We ran r2SCAN + SOC on CB electrons in BaSmCuS3 (Cmcm) and found that its Seebeck coefficient at 900 K and a carrier concentration of 1e+18 cm⁻³ is -583 uV/K, its Seebeck coefficient at 900 K and a carrier concentration of 1e+19 cm⁻³ is -386 uV/K, its Seebeck coefficient at 900 K and a carrier concentration of 1e+20 cm⁻³ is -197 uV/K and its Seebeck coefficient at 900 K and a carrier concentration of 1e+21 cm⁻³ is -62 uV/K.

We ran HSE06 + SOC on hole transport in ordered Ba0.8Sr0.2O (I4/m) and found that its Seebeck coefficient at 900 K and a carrier concentration of 1e+18 cm⁻³ is 803 uV/K, its Seebeck coefficient at 900 K and a carrier concentration of 1e+19 cm⁻³ is 605 uV/K, its Seebeck coefficient at 900 K and a carrier concentration of 1e+20 cm⁻³ is 408 uV/K and its Seebeck coefficient at 900 K and a carrier concentration of 1e+21 cm⁻³ is 222 uV/K.

When holes in Ag4(SO4)Te (P213) is calculated with r2SCAN + SOC (remark: The undoped crystal's own electrons and holes change the coefficient by 10 μV/K or more up to 10¹⁸ per cm³ at 900 K, and the second set's often at heavier doping and lower temperature too. Those values hang on the gap, and on giving electrons and holes the same relaxation time. r2SCAN usually makes a gap too narrow. HSE06 gives these bands a gap of 1.73 eV; The holes are so heavy that they may hop rather than move in bands, which the calculation assumes), the Seebeck coefficient at 900 K and a carrier concentration of 1e+18 cm⁻³ is 374 uV/K, the Seebeck coefficient at 900 K and a carrier concentration of 1e+19 cm⁻³ is 601 uV/K, the Seebeck coefficient at 900 K and a carrier concentration of 1e+20 cm⁻³ is 408 uV/K and the Seebeck coefficient at 900 K and a carrier concentration of 1e+21 cm⁻³ is 209 uV/K.

We ran r2SCAN + SOC on electrons in Sn2P2S6 (R-3) and found that its Seebeck coefficient at 900 K and a carrier concentration of 1e+18 cm⁻³ is -736 uV/K, its Seebeck coefficient at 900 K and a carrier concentration of 1e+19 cm⁻³ is -538 uV/K, its Seebeck coefficient at 900 K and a carrier concentration of 1e+20 cm⁻³ is -339 uV/K and its Seebeck coefficient at 900 K and a carrier concentration of 1e+21 cm⁻³ is -140 uV/K.

We ran HSE06 + SOC on CB electrons in ordered Hg0.5Cd0.5S (P-4m2) and found that its Seebeck coefficient at 900 K and a carrier concentration of 1e+18 cm⁻³ is -373 uV/K, its Seebeck coefficient at 900 K and a carrier concentration of 1e+19 cm⁻³ is -189 uV/K and its Seebeck coefficient at 900 K and a carrier concentration of 1e+20 cm⁻³ is -67 uV/K.

When hole transport in NaSrP (P-62m) is calculated with r2SCAN + SOC, the Seebeck coefficient at 900 K and a carrier concentration of 1e+18 cm⁻³ is 713 uV/K, the Seebeck coefficient at 900 K and a carrier concentration of 1e+19 cm⁻³ is 516 uV/K, the Seebeck coefficient at 900 K and a carrier concentration of 1e+20 cm⁻³ is 328 uV/K and the Seebeck coefficient at 900 K and a carrier concentration of 1e+21 cm⁻³ is 188 uV/K.

We ran r2SCAN + SOC on hole transport in LaCuSnSe3 (P2_1/m) (remark: The undoped crystal's own electrons and holes change the coefficient by 10 μV/K or more up to 10¹⁸ per cm³ at 900 K, and the second set's often at heavier doping and lower temperature too. Those values hang on the gap, and on giving electrons and holes the same relaxation time. r2SCAN usually makes a gap too narrow) and found that its Seebeck coefficient at 900 K and a carrier concentration of 1e+18 cm⁻³ is 672 uV/K, its Seebeck coefficient at 900 K and a carrier concentration of 1e+19 cm⁻³ is 517 uV/K, its Seebeck coefficient at 900 K and a carrier concentration of 1e+20 cm⁻³ is 322 uV/K and its Seebeck coefficient at 900 K and a carrier concentration of 1e+21 cm⁻³ is 147 uV/K.

When holes in LiBiF6 (R-3) is calculated with r2SCAN + SOC (remark: The holes are so heavy that they may hop rather than move in bands, which the calculation assumes), the Seebeck coefficient at 900 K and a carrier concentration of 1e+18 cm⁻³ is 958 uV/K, the Seebeck coefficient at 900 K and a carrier concentration of 1e+19 cm⁻³ is 760 uV/K, the Seebeck coefficient at 900 K and a carrier concentration of 1e+20 cm⁻³ is 561 uV/K and the Seebeck coefficient at 900 K and a carrier concentration of 1e+21 cm⁻³ is 363 uV/K.

When hole transport in double perovskite Sr2CoNbO6 (Fm-3m) is calculated with r2SCAN+U + SOC, the Seebeck coefficient at 900 K and a carrier concentration of 1e+18 cm⁻³ is 926 uV/K, the Seebeck coefficient at 900 K and a carrier concentration of 1e+19 cm⁻³ is 727 uV/K, the Seebeck coefficient at 900 K and a carrier concentration of 1e+20 cm⁻³ is 529 uV/K and the Seebeck coefficient at 900 K and a carrier concentration of 1e+21 cm⁻³ is 330 uV/K.

When CB electrons in Sr2MgAsP (Cmc2_1) is calculated with r2SCAN + SOC, the Seebeck coefficient at 900 K and a carrier concentration of 1e+18 cm⁻³ is -585 uV/K, the Seebeck coefficient at 900 K and a carrier concentration of 1e+19 cm⁻³ is -388 uV/K, the Seebeck coefficient at 900 K and a carrier concentration of 1e+20 cm⁻³ is -211 uV/K and the Seebeck coefficient at 900 K and a carrier concentration of 1e+21 cm⁻³ is -99 uV/K.

We ran HSE06 + SOC on CB electrons in Bi2GeTe4 (R-3m) and found that its Seebeck coefficient at 900 K and a carrier concentration of 1e+18 cm⁻³ is 53 uV/K, its Seebeck coefficient at 900 K and a carrier concentration of 1e+19 cm⁻³ is 4 uV/K and its Seebeck coefficient at 900 K and a carrier concentration of 1e+20 cm⁻³ is -131 uV/K.

We ran r2SCAN + SOC on hole transport in Ag2VO2(PO4) (C2/m) (remark: The holes are so heavy that they may hop rather than move in bands, which the calculation assumes) and found that its Seebeck coefficient at 900 K and a carrier concentration of 1e+18 cm⁻³ is 821 uV/K, its Seebeck coefficient at 900 K and a carrier concentration of 1e+19 cm⁻³ is 623 uV/K, its Seebeck coefficient at 900 K and a carrier concentration of 1e+20 cm⁻³ is 425 uV/K and its Seebeck coefficient at 900 K and a carrier concentration of 1e+21 cm⁻³ is 227 uV/K.

We ran HSE06 + SOC on hole transport in tetragonal double perovskite Sr2CaWO6 and found that its Seebeck coefficient at 900 K and a carrier concentration of 1e+18 cm⁻³ is 899 uV/K, its Seebeck coefficient at 900 K and a carrier concentration of 1e+19 cm⁻³ is 700 uV/K, its Seebeck coefficient at 900 K and a carrier concentration of 1e+20 cm⁻³ is 502 uV/K and its Seebeck coefficient at 900 K and a carrier concentration of 1e+21 cm⁻³ is 304 uV/K.

When hole transport in natroxalate (Na2C2O4) is calculated with HSE06 + SOC, the Seebeck coefficient at 900 K and a carrier concentration of 1e+18 cm⁻³ is 863 uV/K, the Seebeck coefficient at 900 K and a carrier concentration of 1e+19 cm⁻³ is 665 uV/K, the Seebeck coefficient at 900 K and a carrier concentration of 1e+20 cm⁻³ is 466 uV/K and the Seebeck coefficient at 900 K and a carrier concentration of 1e+21 cm⁻³ is 266 uV/K.

When holes in PtSi3As2 (P1) is calculated with r2SCAN + SOC (remark: The undoped crystal's own electrons and holes change the coefficient by 10 μV/K or more up to 10¹⁸ per cm³ at 600 K and up to 10¹⁹ at 900 K, and the second set's often at heavier doping and lower temperature too. Those values, of which some even have their sign reversed, hang on the gap, and on giving electrons and holes the same relaxation time. r2SCAN usually makes a gap too narrow. HSE06 gives these bands a gap of 0.76 eV), the Seebeck coefficient at 900 K and a carrier concentration of 1e+19 cm⁻³ is 277 uV/K, the Seebeck coefficient at 900 K and a carrier concentration of 1e+20 cm⁻³ is 286 uV/K and the Seebeck coefficient at 900 K and a carrier concentration of 1e+21 cm⁻³ is 120 uV/K.

We ran HSE06 + SOC on hole transport in YAg3P2S8 (C2/c) and found that its Seebeck coefficient at 900 K and a carrier concentration of 1e+18 cm⁻³ is 772 uV/K, its Seebeck coefficient at 900 K and a carrier concentration of 1e+19 cm⁻³ is 573 uV/K, its Seebeck coefficient at 900 K and a carrier concentration of 1e+20 cm⁻³ is 375 uV/K and its Seebeck coefficient at 900 K and a carrier concentration of 1e+21 cm⁻³ is 179 uV/K.

We ran r2SCAN + SOC on hole transport in C12H16Br2N2Na2O7S2 (C2) (remark: The holes are so heavy that they may hop rather than move in bands, which the calculation assumes) and found that its Seebeck coefficient at 900 K and a carrier concentration of 1e+18 cm⁻³ is 782 uV/K, its Seebeck coefficient at 900 K and a carrier concentration of 1e+19 cm⁻³ is 583 uV/K, its Seebeck coefficient at 900 K and a carrier concentration of 1e+20 cm⁻³ is 384 uV/K and its Seebeck coefficient at 900 K and a carrier concentration of 1e+21 cm⁻³ is 176 uV/K.

When CB electrons in Hf2ZrNiPd3As4 (Pm) is calculated with HSE06 + SOC, the Seebeck coefficient at 900 K and a carrier concentration of 1e+18 cm⁻³ is 5 uV/K, the Seebeck coefficient at 900 K and a carrier concentration of 1e+19 cm⁻³ is 5 uV/K, the Seebeck coefficient at 900 K and a carrier concentration of 1e+20 cm⁻³ is -2 uV/K and the Seebeck coefficient at 900 K and a carrier concentration of 1e+21 cm⁻³ is -46 uV/K.

We ran r2SCAN + SOC on CB electrons in AgZn2GaO4 (I-42m) (remark: The undoped crystal's own electrons and holes change the coefficient by 10 μV/K or more up to 10¹⁸ per cm³ at 600 K and up to 10¹⁹ at 900 K, and the second set's often at heavier doping and lower temperature too. Those values hang on the gap, and on giving electrons and holes the same relaxation time. r2SCAN usually makes a gap too narrow. HSE06 gives these bands a gap of 1.60 eV) and found that its Seebeck coefficient at 900 K and a carrier concentration of 1e+18 cm⁻³ is -202 uV/K, its Seebeck coefficient at 900 K and a carrier concentration of 1e+19 cm⁻³ is -191 uV/K and its Seebeck coefficient at 900 K and a carrier concentration of 1e+20 cm⁻³ is -92 uV/K.

We ran HSE06 + SOC on CB electrons in NiRhAs (P4/nmm) and found that its Seebeck coefficient at 900 K and a carrier concentration of 1e+18 cm⁻³ is -15 uV/K, its Seebeck coefficient at 900 K and a carrier concentration of 1e+19 cm⁻³ is -15 uV/K, its Seebeck coefficient at 900 K and a carrier concentration of 1e+20 cm⁻³ is -15 uV/K and its Seebeck coefficient at 900 K and a carrier concentration of 1e+21 cm⁻³ is -14 uV/K.

We ran HSE06 + SOC on CB electrons in K2ZnH4 (Pnma) and found that its Seebeck coefficient at 900 K and a carrier concentration of 1e+18 cm⁻³ is -706 uV/K, its Seebeck coefficient at 900 K and a carrier concentration of 1e+19 cm⁻³ is -508 uV/K, its Seebeck coefficient at 900 K and a carrier concentration of 1e+20 cm⁻³ is -311 uV/K and its Seebeck coefficient at 900 K and a carrier concentration of 1e+21 cm⁻³ is -126 uV/K.

When hole transport in CdIn2GeN4 (I-42m) is calculated with HSE06 + SOC, the Seebeck coefficient at 900 K and a carrier concentration of 1e+18 cm⁻³ is 786 uV/K, the Seebeck coefficient at 900 K and a carrier concentration of 1e+19 cm⁻³ is 616 uV/K, the Seebeck coefficient at 900 K and a carrier concentration of 1e+20 cm⁻³ is 419 uV/K and the Seebeck coefficient at 900 K and a carrier concentration of 1e+21 cm⁻³ is 226 uV/K.

We ran r2SCAN + SOC on holes in Ag2PdSnF8 (P-1) (remark: The undoped crystal's own electrons and holes change the coefficient by 10 μV/K or more up to 10¹⁸ per cm³ at 900 K, and the second set's often at heavier doping and lower temperature too. Those values hang on the gap, and on giving electrons and holes the same relaxation time. r2SCAN usually makes a gap too narrow. HSE06 gives these bands a gap of 2.94 eV; The holes are so heavy that they may hop rather than move in bands, which the calculation assumes) and found that its Seebeck coefficient at 900 K and a carrier concentration of 1e+18 cm⁻³ is 526 uV/K, its Seebeck coefficient at 900 K and a carrier concentration of 1e+19 cm⁻³ is 616 uV/K, its Seebeck coefficient at 900 K and a carrier concentration of 1e+20 cm⁻³ is 423 uV/K and its Seebeck coefficient at 900 K and a carrier concentration of 1e+21 cm⁻³ is 220 uV/K.

When hole transport in BaBeSiO4 (Cm) is calculated with r2SCAN + SOC, the Seebeck coefficient at 900 K and a carrier concentration of 1e+18 cm⁻³ is 807 uV/K, the Seebeck coefficient at 900 K and a carrier concentration of 1e+19 cm⁻³ is 608 uV/K, the Seebeck coefficient at 900 K and a carrier concentration of 1e+20 cm⁻³ is 410 uV/K and the Seebeck coefficient at 900 K and a carrier concentration of 1e+21 cm⁻³ is 215 uV/K.

When CB electrons in KPF6 (R-3) is calculated with r2SCAN + SOC, the Seebeck coefficient at 900 K and a carrier concentration of 1e+18 cm⁻³ is -572 uV/K, the Seebeck coefficient at 900 K and a carrier concentration of 1e+19 cm⁻³ is -375 uV/K and the Seebeck coefficient at 900 K and a carrier concentration of 1e+20 cm⁻³ is -187 uV/K.

We ran HSE06 + SOC on holes in Na2ZnGe2S6 (Cc) and found that its Seebeck coefficient at 900 K and a carrier concentration of 1e+18 cm⁻³ is 733 uV/K, its Seebeck coefficient at 900 K and a carrier concentration of 1e+19 cm⁻³ is 535 uV/K, its Seebeck coefficient at 900 K and a carrier concentration of 1e+20 cm⁻³ is 338 uV/K and its Seebeck coefficient at 900 K and a carrier concentration of 1e+21 cm⁻³ is 156 uV/K.

When CB electrons in Sr2(CN2)Cl2 (C2/m) is calculated with HSE06 + SOC, the Seebeck coefficient at 900 K and a carrier concentration of 1e+18 cm⁻³ is -552 uV/K, the Seebeck coefficient at 900 K and a carrier concentration of 1e+19 cm⁻³ is -355 uV/K, the Seebeck coefficient at 900 K and a carrier concentration of 1e+20 cm⁻³ is -176 uV/K and the Seebeck coefficient at 900 K and a carrier concentration of 1e+21 cm⁻³ is -90 uV/K.

When hole transport in YAlS3 (Pnma) is calculated with r2SCAN + SOC, the Seebeck coefficient at 900 K and a carrier concentration of 1e+18 cm⁻³ is 686 uV/K, the Seebeck coefficient at 900 K and a carrier concentration of 1e+19 cm⁻³ is 488 uV/K, the Seebeck coefficient at 900 K and a carrier concentration of 1e+20 cm⁻³ is 296 uV/K and the Seebeck coefficient at 900 K and a carrier concentration of 1e+21 cm⁻³ is 131 uV/K.

We ran HSE06 + SOC on hole transport in AgAs2 (P2_1/c) and found that its Seebeck coefficient at 900 K and a carrier concentration of 1e+18 cm⁻³ is 513 uV/K, its Seebeck coefficient at 900 K and a carrier concentration of 1e+19 cm⁻³ is 490 uV/K, its Seebeck coefficient at 900 K and a carrier concentration of 1e+20 cm⁻³ is 300 uV/K and its Seebeck coefficient at 900 K and a carrier concentration of 1e+21 cm⁻³ is 127 uV/K.

When hole transport in Ag3O (P-31m) is calculated with HSE06 + SOC, the Seebeck coefficient at 900 K and a carrier concentration of 1e+18 cm⁻³ is -84 uV/K, the Seebeck coefficient at 900 K and a carrier concentration of 1e+19 cm⁻³ is -80 uV/K, the Seebeck coefficient at 900 K and a carrier concentration of 1e+20 cm⁻³ is -29 uV/K and the Seebeck coefficient at 900 K and a carrier concentration of 1e+21 cm⁻³ is 116 uV/K.

When holes in Rb2P3 (Fmmm) is calculated with HSE06 + SOC, the Seebeck coefficient at 900 K and a carrier concentration of 1e+18 cm⁻³ is 626 uV/K, the Seebeck coefficient at 900 K and a carrier concentration of 1e+19 cm⁻³ is 429 uV/K, the Seebeck coefficient at 900 K and a carrier concentration of 1e+20 cm⁻³ is 239 uV/K and the Seebeck coefficient at 900 K and a carrier concentration of 1e+21 cm⁻³ is 87 uV/K.

When hole transport in Cu2HfTe3 (C2/m) is calculated with HSE06 + SOC, the Seebeck coefficient at 900 K and a carrier concentration of 1e+18 cm⁻³ is 55 uV/K, the Seebeck coefficient at 900 K and a carrier concentration of 1e+19 cm⁻³ is 212 uV/K, the Seebeck coefficient at 900 K and a carrier concentration of 1e+20 cm⁻³ is 163 uV/K and the Seebeck coefficient at 900 K and a carrier concentration of 1e+21 cm⁻³ is 72 uV/K.